MgSc₂Se₄ (magnesium scandium selenide) in I4̄2m, tetragonal
functional: r²SCAN+D3(BJ)-ATM
directionally averaged hole effective mass (harmonic mean): 1.708 m_e